We ran r²SCAN on Na3Sc2SbSe6 (C2/m) and found that its electron effective mass is 1.60 m₀.

When Mn2CdPbBr8 (#10) is calculated with r²SCAN+U+rVV10, the electron effective mass is 0.81 m₀.

We ran r²SCAN+rVV10 on CdNaCsSe2 (#119) and found that its electron effective mass is 0.23 m₀.

When CaBaCO3F2 (#194) is calculated with r²SCAN+D4, the electron effective mass is 1.09 m₀.

We ran rVV10 on HgLiCl3 (#12) and found that its electron effective mass is 0.46 m₀.

We ran rVV10 on C7H3ClN2O2 (#2) (remark: doubtful) and found that its electron effective mass is 7.49 m₀.

We ran MS2 on Sn3SiO8 (#156) and found that its electron effective mass is 0.37 m₀.

We ran r²SCAN on Eu(CH3ON)2(HCO2)3 (#5) and found that its electron effective mass is 25.00 m₀.

We ran r²SCAN on Bi2ZnPdO6 (R3) and found that its electron effective mass is 0.69 m₀.

When PdTiLa2As2O2 (#115) is calculated with r²SCAN, the electron effective mass is 3.70 m₀.

When RbKO6 (#12) is calculated with r²SCAN, the electron effective mass is 7.60 m₀.

When Cs3Pr2TmS6 (C2/m) is calculated with r²SCAN+rVV10, the electron effective mass is 0.51 m₀.

We ran rVV10 on C4H4Cl2 (#2) and found that its electron effective mass is 1.19 m₀.

We ran BEEF-vdW on InIrNbLi (#216) and found that its electron effective mass is 0.33 m₀.

When MgCu2SiS3Se (Cm) is calculated with PBEsol+U, the electron effective mass is 0.24 m₀.

We ran r²SCAN+rVV10 on HoN3O9 (#14) and found that its electron effective mass is 4.00 m₀.

When carbon dioxide (#64) is calculated with rVV10, the electron effective mass is 0.71 m₀.

We ran r²SCAN+U on MgZnNiF6 (P-31c) and found that its electron effective mass is 40.00 m₀.

When InLaS2 (#166) (ε_biax = +3% in the (0001) plane) is calculated with r²SCAN (remark: doubtful), the electron effective mass is 0.90 m₀.

We ran r²SCAN on AlPbF5 (#87) and found that its electron effective mass is 0.92 m₀.

We ran GGA-PBEsol on WBaS4 (#141) and found that its electron effective mass is 0.59 m₀.

When CaSO (#44) is calculated with MS1, the electron effective mass is 0.51 m₀.

We ran r²SCAN+rVV10 on PuAuFrSe3 (#63) and found that its electron effective mass is 9.00 m₀.

When scandium(III) phosphate (#186) is calculated with r²SCAN, the electron effective mass is 4.20 m₀.

When C16H18O8Zn (#5) is calculated with r²SCAN+rVV10, the electron effective mass is 9.10 m₀.

When PbLiRbSe2 (#12) is calculated with r²SCAN+rVV10, the electron effective mass is 0.37 m₀.

We ran r²SCAN+rVV10 on Ra2HgO2I2 (C2/m) and found that its electron effective mass is 0.40 m₀.

We ran r²SCAN on Y2InScN4 (#12) and found that its electron effective mass is 0.39 m₀.

When TiHgCu2S4 (#121) (ε_[100] = +1.5%, uniaxial) is calculated with r²SCAN, the electron effective mass is 0.66 m₀.

We ran r²SCAN+D3(BJ) on ScPS4 (P-1) and found that its electron effective mass is 0.99 m₀.

When LaC2BrO6 (#15) is calculated with r²SCAN, the electron effective mass is 8.10 m₀.

We ran r²SCAN+rVV10 on alpha-S (Fddd) and found that its electron effective mass is 1.50 m₀.